Calculated properties

Crystal; Symmetry; Functional; Result
Ti₂Ru₇; Fmmm; HSE12s; "conventional cell volume 512.1 Å³; number of formula units Z 4"
TaRuRh2; Cmcm; r2SCAN; "cell volume V 231.2 Å³; number of atoms in the cell 16"
RbScGeCl₆; P312; vdW-DF-cx; "unit cell volume (9 atoms) 271.8 Å³; volume per atom 30.20 Å³"
Cu₄Ag₃Sn₃; P3m1; MACE-MPA-0 (machine-learned potential); "unit cell volume (10 atoms) 194.4 Å³; volume per atom 19.44 Å³"
SrRu₂Se₆; P3̄1m; PBEsol; "unit cell volume 199.6 Å³; number of formula units Z 1"
Cu₂YGaS₄; I4̄; MS0; "unit cell volume 333.9 Å³; number of formula units Z 2"
PtPdAgGa; P4mm; HSEsol; cell volume V (4 atoms) 59.50 Å³
Hf₂TiZrO₈; P4̄2m; r2SCAN; "cell volume 128.5 Å³; number of formula units Z 1; volume per atom 10.71 Å³"
Cs₂Ge₂Cl₃Br₃; Cm; PET-OMat-S (machine-learned potential); "cell volume 732.3 Å³; number of atoms in the cell 20"
CuRhNi₂Al₂; Amm2; MACE-MPA-0 (machine-learned potential); volume of the unit cell (12 atoms) 150.9 Å³
Cd₂Mg₃O₅; I4̄m2; PBEsol; volume of the unit cell (20 atoms) 270.7 Å³
double perovskite Ca₃WO₆; -; revPBE; "cell volume V 269.8 Å³; number of formula units Z 2; volume per atom 13.49 Å³"
WNiB; Cmcm; r²SCAN+rVV10; "volume of the unit cell 123.9 Å³; number of formula units Z 4; volume per atom 10.33 Å³"
NaCl-type TlI; -; revPBE; "conventional cell volume (Z = 4) 390.4 Å³; volume per atom 48.80 Å³"
HoAuO₃; P2₁/m; r2SCAN; unit cell volume (10 atoms) 125.5 Å³
SICl; P1; HSE06+D3; "volume of the conventional unit cell 224.6 Å³; number of atoms in the cell 6"